Formula & Space group & Theory & Result & experiment \\
\hline
triclinic C$_{6}$H$_{4}$F$_{4}$Br$_{2}$N$_{2}$ & P$\bar{1}$, No. 2 & HSE06+BSE & lowest direct exciton binding energy 3.259 eV; spectral position of the lowest-energy bright exciton 3.662 eV & - \\
tetragonal C$_{5}$H$_{12}$N$_{8}$O$_{8}$ & I$\bar{4}$, No. 82 & r²SCAN+rVV10 & band gap pressure coefficient -68.8 meV/GPa; calculated slope of E$_{g}$ versus the natural logarithm of volume 1.36 eV; calculated dE_g^dir/d ln V 1.04 eV; bulk modulus 19.8 GPa & - \\
cubic InCl & Fm$\bar{3}$m, No. 225 & DFT-HSE06 & density 3.694 g/cm3; ⟨d$_{NN}$⟩ 3.232 Å; length of lattice vector a 6.465 Å; average Cl-site bond length (6 nearest neighbors) 3.232 Å & InCl (P213): density = 4.19 g/cm³ (yellow form) \\
orthorhombic ScMg$_{2}$Sn$_{2}$ & Cmcm, No. 63 & DFT-r2SCAN & stiffness coefficient c$_{11}$ 104 GPa; stiffness coefficient c$_{12}$ 34.4 GPa; stiffness coefficient c$_{13}$ 44.4 GPa; stiffness coefficient c$_{22}$ 94.6 GPa; stiffness coefficient c$_{23}$ 33.4 GPa; stiffness coefficient c$_{33}$ 103 GPa & - \\
cubic MgSc$_{3}$N$_{4}$ & Pm$\bar{3}$m, No. 221 & DFT-PBEsol & calculated E$_{g}$ 0.00 eV & - \\
orthorhombic HfZr$_{2}$O & Cmmm, No. 65 & DFT-r2SCAN & minimum optical phonon frequency ω$_{min}$ at the Γ point (imaginary modes negative) 122.2 1/cm; electron-phonon coupling constant λ 0.324; electron mean free path λ (300 K) 7.367 nm & - \\
monoclinic GaPO$_{4}$ & P2$_{1}$, No. 4 & DFT-r2SCAN & electric field gradient V$_{zz}$ at Ga -1.12 ×10²¹ V/m²; EFG asymmetry (Ga) 0.99; modulus of the gallium nuclear quadrupole coupling e²Qq/h 4.63 MHz; highest-frequency Ga NQR line 2.67 MHz; electric field gradient V$_{zz}$ at P 0.38 ×10²¹ V/m²; EFG asymmetry (P) 0.21 & - \\
tetragonal SrCoN & I4/mmm, No. 139 & DFT-r2SCAN & volume 18.1 Å^3/atom & - \\